{"formula": "V-Ni compound V11Ni", "sg": "No. 71", "xc": "GGA-PBEsol", "softest optical mode frequency at q = 0 (negative if unstable) [cm^-1]": 152.6}
{"formula": "MgCd2PClI2", "sg": "No. 6", "xc": "GGA-PBEsol", "softest optical mode frequency at q = 0 (negative if unstable) [cm^-1]": 26.83, "average high-frequency dielectric constant": 5.016, "zero-frequency electronic refractive index (directional average)": 2.240}
{"formula": "BNbO4", "sg": "No. 216", "case": "-1% (001) biaxial strain", "xc": "r2SCAN meta-GGA", "softest optical mode frequency at q = 0 (negative if unstable) [cm^-1]": -65.08, "average high-frequency dielectric constant": 2.697, "zero-frequency electronic refractive index (directional average)": 1.642, "n_e − n_o": 0.017}
{"formula": "CdCuOS", "sg": "No. 129", "case": "+1.5% (100) biaxial strain", "xc": "GGA-PBEsol", "softest optical mode frequency at q = 0 (negative if unstable) [cm^-1]": 25.01}